Computed values

MnCoP$_{6}$ (C2/m, no. 12), neutral P$_{\mathrm{Co}}$ center, supercell of 32 atoms by PBEsol+DMFT -> largest lasting moment of a d shell in the paramagnet 1.934 μB, largest instantaneous moment of a d shell 2.443 μB
KY$_{3}$F$_{10}$ (Fm$\bar{3}$m, no. 225), Hf$_{\mathrm{Y}}$ center by DFT-HSE06 -> transition level above valence band (+1/0) 7.92 eV, transition level below conduction band (+1/0) 1.24 eV, transition level above valence band (0/-1) 8.21 eV, transition level below conduction band (0/-1) 0.95 eV
AgNTe$_{2}$ (Cmmm, no. 65), (1 1 0) slab, terminated by half a layer of Te over Ag, pattern: 1 of 2 that end so by r²SCAN+rVV10 -> work function 4.42 eV
NiAlSn (F$\bar{4}$3m, no. 216), in the NiAlGe lattice by DFT-r2SCAN -> magnetic moment 0.00 μB/atom
K$_{4}$CoMo$_{4}$O$_{15}$ (P$\bar{1}$, no. 2) by r²SCAN+U -> nearest neighbours (Mo–O) 1.73 Å, nearest neighbours (Co–O) 2.07 Å, nearest neighbours (K–O) 2.62 Å
Ag3Si on amorphous ZrO2 by r²SCAN with HSE06 band edges (remark: a learned potential made the glass; doubtful) -> hole barrier 3.828 eV
W$_{2}$Mo$_{9}$ (C2/m, no. 12) by DFT-r2SCAN -> interband ε2 (3 eV) 25, interband ε2 (5 eV) 24
CaSiO$_{3}$-walstromite, Na$_{\mathrm{Ca}}$ center (site 3 of 3), 1 of 6 replaced by DSH -> calculated widest gap near the Fermi level 4.437 eV, calculated gap between filled and empty levels 4.153 eV, net spin moment of the cell 1 μB, largest spin moment on one atom 0.597 μB
YbAuBi (P6$_{3}$mc, no. 186) by r²SCAN+rVV10 -> states at Fermi level with spin-orbit coupling 0.41 per eV per atom
ZrTe$_{5}$ (Cmcm, no. 63) by r²SCAN+D4 -> bulk modulus 23 GPa
Tl$_{2}$Ag(CO$_{3}$)$_{2}$ (C2/m, no. 12) by DFT-r2SCAN -> mean Bader basin volume (Tl) 28.5 Å³, mean Bader basin volume (Ag) 18.5 Å³, mean Bader basin volume (C) 3.2 Å³, mean Bader basin volume (O) 14.8 Å³
SrLaCuSeS2 (Cmcm) by r²SCAN+rVV10 -> electron mass (along a) 0.46 m_e, electron mass (along c) 1.1 m_e, electron mass (along b) 1.4 m_e
Y$_{2}$Ru$_{2}$Zn$_{15}$ (R$\bar{3}$m, no. 166) by DFT-r2SCAN -> width of hyperbolic range 0.00 eV, mean interband ε2 from 800 to 2500 nm 63
MoIrPt (I4mm, no. 107) by DFT-PBEsol -> volume 14.7 Å³/atom
MoCl6 (P-31m), at 0.5 GPa by RS-DDH -> calculated band gap 2.13 eV
VBe12 (I4/mmm) by DFT-r2SCAN -> reflectance (450 nm) 48 %, reflectance (550 nm) 45 %, reflectance (633 nm) 49 %, reflectance (650 nm) 50 %